r2SCAN meta-GGA gives Sn2BaF11 in Cmmm a density-of-states mass of conduction electrons of 21 m_0, an electron effective density of states (Nc) at 300 K of 2.4e+21 cm⁻³, an energy separation to the next conduction band of the same spin of 3.45 eV, an energy distance to the bottom of the conduction band of opposite spin of 3.46 eV, a m_h* of 5.4 m_0 and a hole DOS mass m_dh of 6.5 m_0. r2SCAN meta-GGA predicts that AlPtTcTi in F-43m has a density-of-states mass of conduction electrons of 3.4 m_0, an electron effective density of states (Nc) at 300 K of 1.6e+20 cm⁻³, a CB1–CB2 separation of 0.00 eV, a m_h* of 0.22 m_0, a hole DOS mass m_dh of 0.62 m_0 and an effective density of states in the valence band at 300 K of 1.2e+19 cm⁻³. r2SCAN meta-GGA gives TaAlCaO5 in P21/c a density-of-states mass of conduction electrons of 1.6 m_0, an electron effective density of states (Nc) at 300 K of 5.2e+19 cm⁻³, a CB1–CB2 separation of 0.01 eV, a m_h* of 3.1 m_0, a hole DOS mass m_dh of 5.0 m_0 and an effective density of states in the valence band at 300 K of 2.8e+20 cm⁻³. r2SCAN meta-GGA predicts that InGeO3 in C2/c has a density-of-states mass of conduction electrons of 3.8 m_0, an electron effective density of states (Nc) at 300 K of 1.9e+20 cm⁻³, a CB1–CB2 separation of 0.85 eV, a m_h* of 2.9 m_0, a hole DOS mass m_dh of 2.9 m_0 and an effective density of states in the valence band at 300 K of 1.3e+20 cm⁻³. r2SCAN+U+rVV10 gives CsRbCoCl4 in P21/m a density-of-states mass of conduction electrons of 16 m_0, an electron effective density of states (Nc) at 300 K of 1.7e+21 cm⁻³, an energy separation to the next conduction band of the same spin of 0.02 eV, a m_h* of 13 m_0, a hole DOS mass m_dh of 10 m_0 and an effective density of states in the valence band at 300 K of 8.4e+20 cm⁻³. r2SCAN meta-GGA predicts that pyrostilpnite Ag3SbS3 has a density-of-states mass of conduction electrons of 0.84 m_0, an electron effective density of states (Nc) at 300 K of 1.9e+19 cm⁻³, a CB1–CB2 separation of 0.13 eV, a m_h* of 1.4 m_0, a hole DOS mass m_dh of 2.8 m_0 and an effective density of states in the valence band at 300 K of 1.2e+20 cm⁻³. r2SCAN meta-GGA gives K2HBO2 in Cmc21 a density-of-states mass of conduction electrons of 4.0 m_0, an electron effective density of states (Nc) at 300 K of 2e+20 cm⁻³, a CB1–CB2 separation of 0.00 eV, a m_h* of 6.2 m_0, a hole DOS mass m_dh of 9.2 m_0 and an effective density of states in the valence band at 300 K of 7e+20 cm⁻³. r2SCAN meta-GGA gives Ir2TiHfLi2Ge2 in P-4m2 a density-of-states mass of conduction electrons of 0.86 m_0, an electron effective density of states (Nc) at 300 K of 2e+19 cm⁻³, a CB1–CB2 separation of 0.28 eV, a m_h* of 0.68 m_0, a hole DOS mass m_dh of 1.2 m_0 and an effective density of states in the valence band at 300 K of 3.1e+19 cm⁻³. r2SCAN meta-GGA gives orthorhombic SrSnO3 in Pnma a density-of-states mass of conduction electrons of 0.36 m_0, an electron effective density of states (Nc) at 300 K of 5.5e+18 cm⁻³, a CB1–CB2 separation of 2.88 eV, a m_h* of 2.1 m_0, a hole DOS mass m_dh of 3.8 m_0 and an effective density of states in the valence band at 300 K of 1.8e+20 cm⁻³. r2SCAN+rVV10 predicts that ScHo2Na3Te6 in C2/m has a density-of-states mass of conduction electrons of 1.4 m_0, an electron effective density of states (Nc) at 300 K of 4.1e+19 cm⁻³, a CB1–CB2 separation of 0.20 eV, a m_h* of 0.48 m_0, a hole DOS mass m_dh of 0.99 m_0 and an effective density of states in the valence band at 300 K of 2.5e+19 cm⁻³. r2SCAN meta-GGA predicts that Ca2GeO4 in Fddd has a density-of-states mass of conduction electrons of 0.44 m_0, an electron effective density of states (Nc) at 300 K of 7.2e+18 cm⁻³, a CB1–CB2 separation of 1.41 eV, a m_h* of 2.3 m_0, a hole DOS mass m_dh of 3.3 m_0 and an effective density of states in the valence band at 300 K of 1.5e+20 cm⁻³. r2SCAN meta-GGA gives PdAgAsO6 in P-31c a density-of-states mass of conduction electrons of 6.8 m_0, an electron effective density of states (Nc) at 300 K of 4.4e+20 cm⁻³, an energy separation to the next conduction band of the same spin of 0.00 eV, a m_h* of 2.2 m_0, a hole DOS mass m_dh of 5.3 m_0 and an effective density of states in the valence band at 300 K of 3.1e+20 cm⁻³. r2SCAN+rVV10 gives C6H3N5 in P21/c a density-of-states mass of conduction electrons of 8.4 m_0, an electron effective density of states (Nc) at 300 K of 6.1e+20 cm⁻³, a CB1–CB2 separation of 0.00 eV, a m_h* of 8.7 m_0, a hole DOS mass m_dh of 9.2 m_0 and an effective density of states in the valence band at 300 K of 7e+20 cm⁻³. r2SCAN+rVV10 predicts that FrAuBr3 in I4/mmm has a density-of-states mass of conduction electrons of 1.5 m_0, an electron effective density of states (Nc) at 300 K of 4.8e+19 cm⁻³, a CB1–CB2 separation of 2.50 eV, a m_h* of 0.20 m_0, a hole DOS mass m_dh of 0.80 m_0 and an effective density of states in the valence band at 300 K of 1.8e+19 cm⁻³. r2SCAN meta-GGA predicts that PuSrF5 in C2/c has a density-of-states mass of conduction electrons of 18 m_0, an electron effective density of states (Nc) at 300 K of 2e+21 cm⁻³, an energy separation to the next conduction band of the same spin of 0.14 eV, a m_h* of 37 m_0, a hole DOS mass m_dh of 21 m_0 and an effective density of states in the valence band at 300 K of 2.4e+21 cm⁻³. r2SCAN+rVV10 predicts that K5AuSb2 in R-3m has a density-of-states mass of conduction electrons of 1.8 m_0, an electron effective density of states (Nc) at 300 K of 6e+19 cm⁻³, a CB1–CB2 separation of 0.93 eV, a m_h* of 2.5 m_0, a hole DOS mass m_dh of 6.6 m_0 and an effective density of states in the valence band at 300 K of 4.3e+20 cm⁻³. r2SCAN+rVV10 gives NpNaH2Cl8 in P-1 a density-of-states mass of conduction electrons of 7.0 m_0, an electron effective density of states (Nc) at 300 K of 4.7e+20 cm⁻³, an energy separation to the next conduction band of the same spin of 0.02 eV, an energy distance to the bottom of the conduction band of opposite spin of 0.70 eV, a m_h* of 12 m_0 and a hole DOS mass m_dh of 6.9 m_0. r2SCAN+rVV10 gives C7H9BO3 in P21/c a density-of-states mass of conduction electrons of 5.1 m_0, an electron effective density of states (Nc) at 300 K of 2.9e+20 cm⁻³, a CB1–CB2 separation of 0.00 eV, a m_h* of 14 m_0, a hole DOS mass m_dh of 12 m_0 and an effective density of states in the valence band at 300 K of 1e+21 cm⁻³. r2SCAN+rVV10 predicts that C14H9CuN6S in Ama2 has a density-of-states mass of conduction electrons of 2.8 m_0, an electron effective density of states (Nc) at 300 K of 1.2e+20 cm⁻³, a CB1–CB2 separation of 0.00 eV, a m_h* of 2.1 m_0, a hole DOS mass m_dh of 3.6 m_0 and an effective density of states in the valence band at 300 K of 1.7e+20 cm⁻³. r2SCAN meta-GGA gives Ag2Sc2ZrS6 in P-31m a density-of-states mass of conduction electrons of 1.5 m_0, an electron effective density of states (Nc) at 300 K of 4.8e+19 cm⁻³, a CB1–CB2 separation of 0.33 eV, a m_h* of 0.58 m_0, a hole DOS mass m_dh of 3.3 m_0 and an effective density of states in the valence band at 300 K of 1.5e+20 cm⁻³. r2SCAN meta-GGA predicts that Ga5La3SiO14 in P3 has a density-of-states mass of conduction electrons of 0.44 m_0, an electron effective density of states (Nc) at 300 K of 7.4e+18 cm⁻³, a CB1–CB2 separation of 0.80 eV, a m_h* of 6.4 m_0, a hole DOS mass m_dh of 13 m_0 and an effective density of states in the valence band at 300 K of 1.2e+21 cm⁻³. r2SCAN+rVV10 gives C8H16MnN8O6 in P21/c a density-of-states mass of conduction electrons of 5.1 m_0, an electron effective density of states (Nc) at 300 K of 2.9e+20 cm⁻³, an energy separation to the next conduction band of the same spin of 0.00 eV, an energy distance to the bottom of the conduction band of opposite spin of 0.00 eV, a hole DOS mass m_dh of 14 m_0 and an effective density of states in the valence band at 300 K of 1.3e+21 cm⁻³. r2SCAN+rVV10 gives YCa2KBr8 in P2/m a density-of-states mass of conduction electrons of 5.7 m_0, an electron effective density of states (Nc) at 300 K of 3.4e+20 cm⁻³, a CB1–CB2 separation of 0.00 eV, a m_h* of 7.5 m_0, a hole DOS mass m_dh of 6.6 m_0 and an effective density of states in the valence band at 300 K of 4.2e+20 cm⁻³. r2SCAN+U predicts that NbCoRa2O6 in I4/mmm has a density-of-states mass of conduction electrons of 9.6 m_0, an electron effective density of states (Nc) at 300 K of 7.5e+20 cm⁻³, an energy separation to the next conduction band of the same spin of 0.00 eV, a m_h* of 1.2 m_0, a hole DOS mass m_dh of 1.6 m_0 and an effective density of states in the valence band at 300 K of 5.3e+19 cm⁻³. r2SCAN+rVV10 gives ScLaRb2S4 in P2/m a density-of-states mass of conduction electrons of 1.3 m_0, an electron effective density of states (Nc) at 300 K of 3.6e+19 cm⁻³, a CB1–CB2 separation of 0.09 eV, a m_h* of 0.97 m_0, a hole DOS mass m_dh of 1.2 m_0 and an effective density of states in the valence band at 300 K of 3.4e+19 cm⁻³. r2SCAN+rVV10 gives C3H4N4O in P21/c a density-of-states mass of conduction electrons of 1.6 m_0, an electron effective density of states (Nc) at 300 K of 5e+19 cm⁻³, a CB1–CB2 separation of 0.05 eV, a m_h* of 7.0 m_0, a hole DOS mass m_dh of 8.0 m_0 and an effective density of states in the valence band at 300 K of 5.7e+20 cm⁻³. r2SCAN+rVV10 gives In2TlCsBr8 in I-4 a density-of-states mass of conduction electrons of 2.9 m_0, an electron effective density of states (Nc) at 300 K of 1.2e+20 cm⁻³, a CB1–CB2 separation of 0.39 eV, a m_h* of 7.1 m_0, a hole DOS mass m_dh of 9.3 m_0 and an effective density of states in the valence band at 300 K of 7.2e+20 cm⁻³. r2SCAN+rVV10 gives CrSbTe3 in Pnma a density-of-states mass of conduction electrons of 2.7 m_0, an electron effective density of states (Nc) at 300 K of 1.1e+20 cm⁻³, an energy separation to the next conduction band of the same spin of 0.01 eV, a m_h* of 0.80 m_0, a hole DOS mass m_dh of 0.76 m_0 and an effective density of states in the valence band at 300 K of 1.7e+19 cm⁻³. r2SCAN meta-GGA gives MgTl2CsF5 in Immm a density-of-states mass of conduction electrons of 1.1 m_0, an electron effective density of states (Nc) at 300 K of 3.1e+19 cm⁻³, a CB1–CB2 separation of 0.18 eV, a m_h* of 4.6 m_0, a hole DOS mass m_dh of 8.4 m_0 and an effective density of states in the valence band at 300 K of 6.1e+20 cm⁻³. r2SCAN+U gives Co2Fe3NbP6O24 in R3 a density-of-states mass of conduction electrons of 7.3 m_0, an electron effective density of states (Nc) at 300 K of 5e+20 cm⁻³, an energy separation to the next conduction band of the same spin of 0.00 eV, an energy distance to the bottom of the conduction band of opposite spin of 0.19 eV, a m_h* of 10 m_0 and a hole DOS mass m_dh of 5.2 m_0. r2SCAN+U predicts that NiF2 in Pbcn has a density-of-states mass of conduction electrons of 7.2 m_0, an electron effective density of states (Nc) at 300 K of 4.9e+20 cm⁻³, an energy separation to the next conduction band of the same spin of 0.00 eV, a m_h* of 5.8 m_0, a hole DOS mass m_dh of 12 m_0 and an effective density of states in the valence band at 300 K of 1e+21 cm⁻³. r2SCAN meta-GGA predicts that CuBaF5 in Imma has a density-of-states mass of conduction electrons of 10 m_0, an electron effective density of states (Nc) at 300 K of 7.9e+20 cm⁻³, an energy separation to the next conduction band of the same spin of 0.63 eV, a m_h* of 12 m_0, a hole DOS mass m_dh of 13 m_0 and an effective density of states in the valence band at 300 K of 1.2e+21 cm⁻³.